SnSi₃ (space group #160) was studied in GFN1-xTB (tight binding), where its conventional cell volume (hexagonal axes) equals 289.5 Å³ and its number of formula units Z equals 3.

Within r²SCAN, Cu₂ZnSiSeS₃ (space group #8) is found to have a volume of the conventional unit cell of 298.2 Å³ and a number of formula units Z of 2.

BaTe (space group Cmcm) was studied in r²SCAN, where its volume of the unit cell (Z = 4) equals 329.0 Å³ and its volume per atom equals 41.12 Å³.

Zn2InGa3O8 (space group R-3m) was studied in r²SCAN, where its conventional cell volume (hexagonal axes) equals 457.9 Å³ and its number of atoms in the cell equals 42.

Within r2SCAN+rVV10, C4H6Te4 (space group P21/c) is found to have a cell volume V (Z = 2) of 423.1 Å³.

Ti2Pd3 (space group Cmcm) was studied in SevenNet-l3i5 (machine-learned potential), where its conventional cell volume equals 316.5 Å³, its number of atoms in the cell equals 20 and its volume per atom equals 15.82 Å³.

PbHfO₄ (space group #13) was studied in r²SCAN, where its conventional cell volume (Z = 2) equals 156.1 Å³.

Within HSE06, CoMg₂In₂ (space group #123) is found to have a conventional cell volume (Z = 1) of 113.6 Å³.

Within HSE06, YLuSi₂ (space group #38) is found to have a cell volume V of 166.6 Å³ and a number of atoms in the cell of 8.

Sr₂NiCuP₂ (space group #187) was studied in HSE06, where its cell volume equals 122.0 Å³ and its number of formula units Z equals 1.

Within MACE-MPA-0 (machine-learned potential), 1T''-niobium(IV) telluride is found to have a cell volume of 497.2 Å³ and a number of formula units Z of 6.

Within r²SCAN, GaPOS₃ (space group #1) is found to have a unit-cell volume of 126.5 Å³ and a number of atoms in the cell of 6.